Calculated properties

Task: estimate the r²SCAN result for trigonal RbCsCd2As2 [P-3m1].
Answer: formation energy -0.5 eV per atom

Q: What does r2SCAN+rVV10 give for orthorhombic FrAuNpTe3 [Cmcm]?
A: The volume per atom is 36 A^3/atom.

Task: estimate the r2SCAN+rVV10 result for monoclinic Zn3AlAs3 [P2/m].
Answer: computed VBM–CBM gap 0.1 eV

Q: What does r²SCAN give for tetragonal BaScSnF [P4/nmm]?
A: The elastic modulus C33 is 43.47 GPa, the elastic modulus C44 is 23.10 GPa, the ν_VRH is 0.277, the longitudinal wave velocity of the polycrystalline aggregate is 3.763 km/s, the transverse elastic wave velocity in the polycrystal is 2.090 km/s and the θ_D from the mean sound velocity is 229.1 K.

Q: What does sX-LDA give for Bi3Sb3S4Te5 [P1]?
A: The computed VBM–CBM gap is 0.8 eV.

Task: estimate the r²SCAN result for monoclinic LaDy3S6 [P2_1/m].
Answer: hole effective mass at 31° from the c axis 0.34 mₑ, hole effective mass along the b axis 1.2 mₑ and hole effective mass at 31° from the a* axis 1.7 mₑ

Task: estimate the r²SCAN result for Ba2Ca(PO4)2 [C2/m].
Answer: magnetic moment per atom 0.0 μ_B/atom

Task: estimate the r2SCAN+rVV10 result for triclinic InSe3 [P1].
Answer: energy above hull (E_hull) 85 meV per atom, E_coh 3.02 eV per atom and crystallographic density D_x 5.08 g/cm3

Q: What does r²SCAN give for orthorhombic LaScS3 [Pnma] (for T = 300 K)?
A: The phonon frequency at which cumulative κ_lat reaches 50% of the total is 60 cm-1 and the phonon frequency at which cumulative κ_lat reaches 90% of the total is 240 cm-1.

Q: What does r²SCAN give for tetragonal Pt2Ge [P4/nmm]?
A: The average net Bader charge per Pt atom is -0.38 e and the average net Bader charge per Ge atom is 0.77 e.

Task: estimate the r²SCAN result for monoclinic YScTe2Se2 [C2/c].
Answer: formation energy -1.5 eV per atom

Q: What does r²SCAN give for trigonal CdZn4Se5 [P3m1]?
A: The stiffness matrix element C11 is 94.7 GPa, the stiffness matrix element C12 is 45.9 GPa, the stiffness matrix element C13 is 37.3 GPa, the stiffness matrix element C33 is 120 GPa, the stiffness matrix element C44 is 20.6 GPa and the stiffness matrix element C14 is 0.1 GPa.

Q: What does r2SCAN+rVV10 give for a Sn(100)/olivine-structured BeAl2O4(100) stack?
A: The equilibrium interface separation d_eq is 2.22 angstrom.

Q: What does r²SCAN give for tetragonal Sr2Zn4SnGe3 [P-4m2]?
A: The Sr 4d PDOS at E_F (states/eV/Sr atom) is 0.10, the Zn 3d PDOS at E_F (states/eV/Zn atom) is 0.008, the Sn 5s PDOS at E_F (states/eV/Sn atom) is 0.047, the Sn 5p PDOS at E_F (states/eV/Sn atom) is 0.26, the Ge 4s PDOS at E_F (states/eV/Ge atom) is 0.023 and the Ge 4p PDOS at E_F (states/eV/Ge atom) is 0.26.

Q: What does r2SCAN with spin–orbit coupling give for electron carriers in olivine LiMgPO4?
A: The Seebeck coefficient at 300 K and a carrier concentration of 1e+18 cm⁻³ is -408 μV/K, the Seebeck coefficient at 300 K and a carrier concentration of 1e+19 cm⁻³ is -217 μV/K and the Seebeck coefficient at 300 K and a carrier concentration of 1e+20 cm⁻³ is -70 μV/K.

Task: estimate the r²SCAN result for CsCl-type CsF [Pm-3m].
Answer: stiffness matrix element C11 82.6 GPa, stiffness matrix element C12 5.9 GPa and stiffness matrix element C44 3.5 GPa

Q: What does r²SCAN give for orthorhombic NpGa4 [Imma]?
A: The stiffness matrix element C44 is 49.4 GPa, the stiffness matrix element C55 is 46.9 GPa and the stiffness matrix element C66 is 60.4 GPa.

Q: What does r²SCAN give for EuMg2Cu9 [P63/mmc]?
A: The free-carrier plasma frequency is 4.02 eV, the r.m.s. Fermi speed is 4.57 ×10⁵ m/s, the resistivity–mean free path product (ρλ) is 15.6 ×10⁻¹⁶ Ω m², the smallest principal plasma frequency is 3.08 eV, the maximum plasma frequency is 5.45 eV and the resistivity–mean free path product along the best axis is 9.19 ×10⁻¹⁶ Ω m².

Q: What does HSE06+D3(BJ) give for rhombohedral NbMoS4 [R3m]?
A: The volume per atom is 17 A^3/atom.

Q: What does a dielectric-dependent hybrid with spin–orbit coupling give for SrHf0.75Ti0.25O3/Ba0.5Sr0.5Zr0.75Sn0.25O3 on SrHf0.75Ti0.25O3(001)?
A: The valence band lineup (SrHf0.75Ti0.25O3 measured from Ba0.5Sr0.5Zr0.75Sn0.25O3) is 0.279 eV, the computed E_g(SrHf0.75Ti0.25O3) is 4.86 eV and the computed E_g(Ba0.5Sr0.5Zr0.75Sn0.25O3) is 6.15 eV.

Task: estimate the r2SCAN+rVV10 result for orthorhombic Cs2TlBr5 [Pnma].
Answer: n-type DOS effective mass 0.60 mₑ, N_C (300 K) 1.2e+19 cm^-3, spacing of the two lowest CBs 0.00 eV, m_h 1.7 mₑ, valence band DOS mass 4.9 mₑ and effective density of states in the valence band at 300 K 2.8e+20 cm^-3

Q: What does PET-OMAD-S (machine-learned potential) give for tetragonal In2Ga2BAs5 [I-4m2] (uniaxially strained by +1.5% along [110])?
A: The wavenumber of the lowest-lying optical phonon at the Brillouin zone centre (negative if imaginary) is 44.61 cm-1.

Q: What does r2SCAN with HSE06 band edges give for Ni on Al's site in wurtzite AlN [P63mc]?
A: The photoluminescence linewidth at 300 K for recombination of a conduction-band electron with the defect in charge state 0 is 0.57 eV.

Task: estimate the r2SCAN+U result for double perovskite Ba2ScSbO6.
Answer: formation energy -3.0 eV per atom

Q: What does r2SCAN+rVV10 give for monoclinic Ba5P8 [C2/m]?
A: The K/G is 1.78, the P-wave velocity V_P is 4.33 km/s, the shear-wave speed c_s is 2.45 km/s, the average acoustic velocity is 2.73 km/s, the Debye temp. is 263 K and the glass limit of κ_lat is 0.54 W/(m K).

Q: What does PBEsol give for indium beta-alumina (InAl11O17) (+1% biaxial strain parallel to (10-10))?
A: The total (electronic + ionic) dielectric constant is 16.

Q: What does r2SCAN shifted to the HSE06 gap with spin–orbit coupling give for tetragonal Bi2Cu2ZrO4Se2 [I4/mmm]?
A: The static refractive index n(0) is 3.37, the electronic contribution to the dielectric constant is 11.4, the refractive index at 589 nm is 3.46, the birefringence Δn at long wavelengths is 0.029, the birefringence at a wavelength of 589 nm is 0.812 and the threshold energy for direct absorption of 1 per micrometer is 1.19 eV.

Task: estimate the rev-vdW-DF2 result for rhombohedral As2Ga2S3Te3 [R3m] (-0.5% biaxial strain parallel to (0001)).
Answer: volume per atom 23 A^3/atom

Q: What does r²SCAN give for hexagonal ThFe5 [P6/mmm]?
A: The K_0 is 129 GPa.

Q: What does r2SCAN+rVV10 give for an Al(100)/ZrAl3(001) junction?
A: The work of separation is 3.21 J m-2, the closest atomic contact across the interface is 2.91 angstrom and the contact potential difference Φ(Al) − Φ(ZrAl3) is 0.0585 eV.

Q: What does r²SCAN give for orthorhombic Y4Ni3Ge8 [Pmm2]?
A: The distance between the nearest nickel and germanium atoms is 2.29 angstrom, the Ge–Ge nearest-neighbor distance is 2.49 angstrom and the distance between the nearest yttrium and germanium atoms is 3.00 angstrom.

Q: What does r2SCAN+rVV10 give for amorphous Ge23Se39Te38 (remark: a learned potential made the glass)?
A: The mass density ρ_m is 4.79 g/cm3.